DFT results

Calculations on Mg5RhIr2 (Pbam) with DFT-r2SCAN yield an energy above hull of 53 meV/atom, a cohesive energy of 3.88 eV/atom, a states at Fermi level of 0.23 per eV per atom, an unenhanced Sommerfeld coefficient of 4.32 mJ/(mol K²), a density of 8.00 g/cm³ and a formation energy with spin-orbit coupling of -0.329 eV/atom.
Calculations on Y4MgNi (C2/c) with DFT-r2SCAN yield an energy above hull of 86 meV/atom, a cohesive energy of 3.90 eV/atom, a states at Fermi level of 0.98 per eV per atom, an unenhanced Sommerfeld coefficient of 13.92 mJ/(mol K²) and a density of 4.38 g/cm³.
Calculations on Zr2Pd3Pt3 (Pmmm) with DFT-r2SCAN yield an energy above hull of 3 meV/atom, a cohesive energy of 6.08 eV/atom, a states at Fermi level of 0.15 per eV per atom, an unenhanced Sommerfeld coefficient of 2.80 mJ/(mol K²), a density of 14 g/cm³ and a formation energy with spin-orbit coupling of -0.971 eV/atom.
Calculations on Fe2WP12 (Pbcn) with DFT-r2SCAN yield an energy above hull of 0.0 meV/atom, a cohesive energy of 4.20 eV/atom, a states at Fermi level of 0.04 per eV per atom, an unenhanced Sommerfeld coefficient of 1.3 mJ/(mol K²), a density of 5.13 g/cm³ and a formation energy with spin-orbit coupling of -0.335 eV/atom.
Calculations on Al8Mo2W (C2/m) with DFT-r2SCAN yield an energy above hull of 1 meV/atom, a cohesive energy of 4.67 eV/atom, a states at Fermi level of 0.05 per eV per atom, an unenhanced Sommerfeld coefficient of 1.2 mJ/(mol K²), a density of 5.99 g/cm³ and a formation energy with spin-orbit coupling of -0.307 eV/atom.
Calculations on Mg3Rh2Pt (Cmmm) with DFT-r2SCAN yield an energy above hull of 11 meV/atom, a cohesive energy of 4.25 eV/atom, a states at Fermi level of 0.38 per eV per atom, an unenhanced Sommerfeld coefficient of 5.34 mJ/(mol K²), a density of 8.79 g/cm³ and a formation energy with spin-orbit coupling of -0.621 eV/atom.
Calculations on AuAgBaSb2 (I-4m2) with r²SCAN+rVV10 yield an energy above hull of 63 meV/atom, a cohesive energy of 3.53 eV/atom, a states at Fermi level of 0.25 per eV per atom, an unenhanced Sommerfeld coefficient of 2.90 mJ/(mol K²), a density of 8.45 g/cm³ and a formation energy with spin-orbit coupling of -0.572 eV/atom.
Calculations on Pt3BiSbSe2 (C2/m) with DFT-r2SCAN yield an energy above hull of 48 meV/atom, a cohesive energy of 4.21 eV/atom, a states at Fermi level of 0.28 per eV per atom, an unenhanced Sommerfeld coefficient of 4.62 mJ/(mol K²), a density of 11.52 g/cm³ and a formation energy with spin-orbit coupling of -0.307 eV/atom.